Compound  Symmetry  Case  Theory  Remark  Result  experimental value
cubic V  Pm-3n, #223  spin-paired calculation  r²SCAN+rVV10  -  mass per unit volume 6.30 g/cm3; cohesive energy (E_coh) 4.89 eV/atom; density of states at the Fermi level 0.845 per eV per atom  V (Im-3m): cohesive energy = 123 kcal/mol (298 K); V (cubic, Im-3m): density = 6 g/cm³
monoclinic CaV2O6  C2/m, #12  (001) plane strained biaxially by -1.2%  HSE  -  computed direct gap Eg,dir 4.628 eV; strain-induced change in total energy 1.378 meV atom⁻¹; average in-plane stress (σxx + σyy)/2 (tensile > 0) -1.036 GPa  -
rhombohedral Tl3FeO6  R-3, #148  -  HSE  -  computed direct band gap 1.40 eV; mass per unit volume 9.46 g/cm3; energy above the convex hull of competing phases 35 meV atom⁻¹  -
NaHS  Pmc21  -  GGA-PBEsol  -  mass per unit volume 1.434 g/cm3; average nearest-neighbor distance ⟨dNN⟩ 1.836 Å; unit-cell edge length a 7.331 Å; unit-cell parameter b 4.212 Å; unit-cell parameter c 8.410 Å; mean Na–neighbor distance (8 nearest neighbors) 2.984 Å  NaHS (R-3m): density = 1.79 g/cm³ (given as specific gravity)
rhombohedral Sc2TeS  R3m, #160  (11-20) plane strained biaxially by -1%  GGA-PBEsol  -  atomic volume 20.0 A^3/atom  -
tetragonal NiRh3Al4  P4/mmm, #123  -  r²SCAN  -  elastic constant C11 312 GPa; elastic constant C12 140 GPa; elastic constant C13 165 GPa; elastic constant C33 282 GPa; elastic constant C44 124 GPa; elastic constant C66 125 GPa  -
hexagonal LuMnO3  P6_3cm, #185  -  r²SCAN+D4  -  elastic tensor component C33 368 GPa; elastic tensor component C44 106 GPa; elastic tensor component C66 57.8 GPa  -
(101)-oriented tetragonal Ta5Mn4Fe surface  P4/mmm, #123  8.9 Å thick film  HSE  -  work function φ 3.94 eV  -
orthorhombic Ga3Se2S  Immm, #71  -  r²SCAN  -  D(E) averaged from about 0.2 eV below to about 0.2 eV above EF 0.378 states/eV per atom  -
YHfZn4  Pmmm  -  r²SCAN  -  bare intraband plasma frequency ħω_p 4.54 eV; smallest eigenvalue of the unscreened plasma frequency tensor 3.91 eV; lowest plasmon energy 14.45 eV; negative of the ratio of the real to the imaginary part of the permittivity at 633 nm 0.36; opaque-surface solar absorptance α_sol 44 %; visible light transmittance of a 10 nm film 39 %  -
hexagonal NbIrGa  P-62m, #189  193Ir Mössbauer spectrum  r²SCAN  -  mean IS (vs. metallic Ir) 0.50 mm/s  -
rhombohedral Bi3Mg2Sb3O14  R-3m, #166  electron transport  r²SCAN+SOC  -  peak relaxation-time-normalized power factor at 300 K with S at least 100 μV K⁻¹ in absolute value 3.7 ×10¹⁰ W/(m K² s)  -
tetragonal Hf4Ru3Zn  P4/mmm, #123  at the lattice parameters of Hf4Fe3Zn  SevenNet-l3i5 (machine-learned potential)  -  isotropic shear modulus μ (Hill approximation) 47.64 GPa; E_Hill 133.2 GPa; elastic tensor component C11 280.0 GPa; elastic tensor component C12 193.6 GPa; elastic tensor component C13 190.8 GPa; elastic tensor component C33 260.1 GPa  -
film of CrB4 (001) on NdBO3 (011)  -  -  r²SCAN+rVV10  -  shortest interfacial contact distance 2.11 Å; interface dipole barrier 1.62 eV  -
Pm-3m AuZn(111) on R3m ZrCl2(0001)  -  -  r²SCAN+rVV10  -  shortest interfacial contact distance 3.31 Å; interface dipole barrier 0.37 eV  -
rhombohedral Mg2FeCo3  R-3m, #166  -  r²SCAN  -  imaginary part of the interband dielectric function at 0.5 eV 85; imaginary part of the interband dielectric function at 0.75 eV 49; imaginary part of the interband dielectric function at 1 eV 30; imaginary part of the interband dielectric function at 1.25 eV 26; imaginary part of the interband dielectric function at 1.5 eV 19; imaginary part of the interband dielectric function at 2 eV 18  -
MgRh2Zn  P4/mmm  -  r²SCAN  -  imaginary part of the interband dielectric function at 3 eV 11; imaginary part of the interband dielectric function at 5 eV 4.5  -
Sr8As5H  I-4  -  r²SCAN+SOC  -  spin-orbit splitting energy Δ0 of the valence band 0.18 eV; spin splitting of the valence band 0.00 meV; spin splitting of the conduction band 0.00 meV  -
CuPt-ordered Ga2AsP  -  -  HSE06+SOC  -  intrinsic σ/τ along the a axis at 900 K 0.00012 ×10¹⁸ per Ω m s; undoped electrical conductivity over relaxation time along the c axis at 900 K 6.9e-05 ×10¹⁸ per Ω m s  -
orthorhombic Cd4SSe2Te  Amm2, #38  -  vdW-DF-C09  doubtful: the gap is so narrow that the bands may be inverted  electron band mass 0.06 mₑ  -
monoclinic SbTeSe4  P2/m, #10  -  r²SCAN+rVV10  -  elastic constant C46 -4.2 GPa  -
hexagonal Ca3AuSn3Ge2  P-62m, #189  -  r²SCAN  -  width of the hyperbolic region 0.00 eV; average interband dielectric loss factor ε″ over the 800–2500 nm band 36  -
tetragonal Sc2SiS  I4_1/amd, #141  -  r²SCAN  -  mass per unit volume 3.25 g/cm3; energy above the convex hull of competing phases 62 meV atom⁻¹; cohesive energy (E_coh) 5.36 eV/atom; density of states at the Fermi level 0.18 per eV per atom  -
Na3ScCr2S6  C2/m  -  r²SCAN  -  Néel temperature TN 14 K; magnetic transition temperature (MFA) 85 K; Curie–Weiss temperature 84 K  -
tetragonal Na2Li2TiS4  I-42m, #121  -  r²SCAN shifted to the HSE06 gap  -  direct optical absorption onset E_onset at 1 μm⁻¹ 3.96 eV; computed absorption threshold measured from the band-gap energy 0.22 eV; direct optical absorption onset E_onset at 10 μm⁻¹ 4.07 eV; direct contribution to the absorption coefficient at 589 nm 0.00 per μm; ideal solar conversion efficiency of a 0.5 micron thick PV cell without phonon-assisted absorption 0.0 %  -
La2SiTe  R-3m  -  r²SCAN+rVV10  -  5d-projected electron count per La site in the occupied bands 2.0; 4f-projected electron count per La site in the occupied bands 0.1; centre of gravity of the occupied La 4f states with respect to the Fermi energy -1.17 eV; 3p-projected electron count per Si site in the occupied bands 3.2; centre of gravity of the occupied Si 3p states with respect to the Fermi energy -0.74 eV; 5s-projected electron count per Te site in the occupied bands 1.6  -
c-Zr3N4  I-43d  -  r²SCAN  -  longitudinal e_max 0.99 C/m2; max. longitudinal piezo coefficient d 5.0 pC/N; maximum shear piezoelectric charge constant 8.6 pC/N; absolute value of the hydrostatic piezoelectric charge coefficient 0.0 pC/N; largest longitudinal piezoelectric voltage constant 12.5 mV m/N; largest electromechanical coupling k_t² 0.8 %  -
tetragonal ScAgBi2  P4/nmm, #129  -  r²SCAN+rVV10  metallic, and in good metals electrons carry most of the heat  ratio of bulk to shear moduli (K/G) 3.03; longitudinal sound velocity 3.20 km s⁻¹; transverse speed of sound 1.53 km s⁻¹; average elastic wave velocity vm 1.72 km s⁻¹; Debye characteristic temperature 177 K; κL,min 0.42 W/m-K  -
rhombohedral CaBi2MnO6  R3, #146  -  r²SCAN+U  -  minimum Mn–O interatomic distance 1.91 Å; minimum Ca–O interatomic distance 2.21 Å; minimum Bi–O interatomic distance 2.30 Å  -
rhombohedral K3B6O10Br  R3m, #160  Be substitutional on B (Be_B), 9b site (0.25, 0.75, 0.34)  r²SCAN with HSE06 band edges  further charges may be stable  zero-phonon line for electron capture in charge state 0 4.66 eV; E_rel (e⁻ capture at q = 0) 1.26 eV; average vibrational quantum for electron capture by a centre of charge 0 122 meV; lower bound to the Huang-Rhys S factor for electron capture at a centre in charge state 0 10.3; classical barrier height Eb for radiationless electron capture at defect charge 0 2.31 eV; emission maximum assuming radiative electron capture by a center of charge 0 3.41 eV  -
2H-GaS  -  -  r²SCAN+SOC  -  Seebeck coefficient Sa of the undoped material at 900 K -788 uV/K; intrinsic c-axis thermopower at 900 K 528 uV/K  -
CsLi2(NH2)3  Cmcm  holes  r²SCAN+SOC  -  maximum S²σ/τ at 300 K 7.7 ×10¹⁰ W/(m K² s); maximum S²σ/τ at 600 K 15 ×10¹⁰ W/(m K² s); maximum S²σ/τ at 900 K 20 ×10¹⁰ W/(m K² s)  -